Simulation summary

Lu2GaSbO7 (Imma)
functional: r²SCAN
number of electrons in occupied 5d states per Lu atom: 1.1
normalized first moment of the occupied Lu 5d projected density of states about the VBM: -3.22 eV
number of electrons in occupied 4f states per Lu atom: 14
normalized first moment of the occupied Lu 4f projected density of states about the VBM: -2.52 eV
number of electrons in occupied 4s states per Ga atom: 0.5
normalized first moment of the occupied Ga 4s projected density of states about the VBM: -5.49 eV

C6H12N2S4 (No. 12)
functional: r²SCAN+rVV10
number of electrons in occupied 2p states per C atom: 2.9
normalized first moment of the occupied C 2p projected density of states about the VBM: -5.78 eV
number of electrons in occupied 1s states per H atom: 0.6
normalized first moment of the occupied H 1s projected density of states about the VBM: -5.84 eV
number of electrons in occupied 2p states per N atom: 3.3
normalized first moment of the occupied N 2p projected density of states about the VBM: -4.24 eV

AlLaF6 (No. 225)
functional: r²SCAN
number of electrons in occupied 5d states per La atom: 0.8
normalized first moment of the occupied La 5d projected density of states about the VBM: -1.90 eV
number of electrons in occupied 4f states per La atom: 0.2
normalized first moment of the occupied La 4f projected density of states about the VBM: -1.30 eV
number of electrons in occupied 3p states per Al atom: 0.5
normalized first moment of the occupied Al 3p projected density of states about the VBM: -2.73 eV

Al5ZnNi6 (No. 65)
functional: r²SCAN
number of electrons in occupied 3d states per Ni atom: 9.0
barycentre of the filled part of the Ni 3d band referenced to the Fermi energy: -2.30 eV
number of electrons in occupied 3d states per Zn atom: 9.9
barycentre of the filled part of the Zn 3d band referenced to the Fermi energy: -7.62 eV
number of electrons in occupied 3p states per Al atom: 2.5
barycentre of the filled part of the Al 3p band referenced to the Fermi energy: -4.51 eV